Calculated properties

| Formula | Space group | Case | Functional | Result | experiment |
|---|---|---|---|---|---|
| SnInF4 | P-1, No. 2 | - | HSE | calculated direct gap E_g^dir 3.19 eV; calculated band-gap energy (incl. SOC) 2.82 eV; calculated minimum direct band gap with spin-orbit coupling 3.17 eV | - |
| Cu(111) on HfO2(001) (baddeleyite structure) | - | - | r²SCAN+rVV10 with HSE06 band edges | n-type SBH 1.74 eV | - |
| Heusler TiCo2Al | Fm-3m | - | BLYP | magnetic moment 0.25 μB per atom | saturation moment per atom 0.175 μB (L2_1) |
| TlZnEr | P6_3/mmc, No. 194 | - | r²SCAN | reflectance dip wavelength 510 nm; R_min at the reflectivity dip 47 % | - |
| ZnCdMg2S4 | Cm, No. 8 | - | MACE-MPA-0 (machine-learned potential) | cell volume per atom 23.1 Å^3/atom | - |
| In15Mg4La | P4/mmm, No. 123 | - | r²SCAN | volume-specific absorption cross-section σ_abs/V of a small sphere in H₂O (400–700 nm) 5.8 μm²/μm³; volume-specific absorption cross-section σ_abs/V of a small sphere in H₂O (700–1350 nm) 1.2 μm²/μm³ | - |
| Cd2Ge2AsP3 | C2, No. 5 | mobile holes (h⁺) | HSE06 with spin–orbit coupling | maximum PF/τ at 300 K with a Seebeck coefficient of at least 100 μV/K in magnitude 6.8 ×10¹⁰ W/(m K² s); maximum PF/τ at 600 K with a Seebeck coefficient of at least 100 μV/K in magnitude 32 ×10¹⁰ W/(m K² s) | - |
| Zn12AuPtSr2 | I4/mmm, No. 139 | - | r²SCAN | formation enthalpy -0.25 eV/atom | - |
| NpI2Cl3 | Imm2, No. 44 | - | r²SCAN+rVV10 | E_hull 314 meV per atom; cohesive energy per atom 3.33 eV/atom; calculated density 3.72 g/cm³; ΔH_f (incl. SOC) -1.394 eV/atom | - |
| K2CuBr4 | P4/mmm | - | HSE | calculated direct gap E_g^dir 2.24 eV | - |
| CdVBr4 | C2/m, No. 12 | spins 120° spiral | HSE06+D3(BJ) | calculated band gap 2.82 eV | - |
| RbPbCuS2 | P2/c | - | r²SCAN+rVV10 shifted to the HSE06 gap | calculated absorption onset energy minus bandgap 0.70 eV; photon energy at which the direct absorption coefficient reaches 10 μm⁻¹ 2.75 eV; direct-transition absorption coefficient α(589 nm) 0.40 per μm; ideal PCE at 0.5 μm absorber thickness (direct transitions only) 13.7 % | - |